Simulation summary

At the r2SCAN level, La<sub>2</sub>Pt<sub>4</sub>AgAl<sub>3</sub> (P-4m2) shows a CIE 1976 lightness of 76, an a* of 7, a CIELAB b* of 8 and a C*<sub>ab</sub> of 11.

According to r2SCAN, Ba<sub>2</sub>PdPt<sub>3</sub>In<sub>4</sub> (P-4m2) has a CIE 1976 lightness of 82, an a* of -2, a CIELAB b* of 16 and a C*<sub>ab</sub> of 16.

At the r2SCAN level, Ti<sub>2</sub>Co<sub>2</sub>Au (P4/mbm) shows a CIE 1976 lightness of 79, an a* of 0.00, a CIELAB b* of -4 and a C*<sub>ab</sub> of 4.

According to r2SCAN, Ba<sub>4</sub>ZnNb<sub>3</sub>O<sub>12</sub> (Im-3m) has a CIE 1976 lightness of 44, an a* of -2, a CIELAB b* of -6 and a C*<sub>ab</sub> of 6.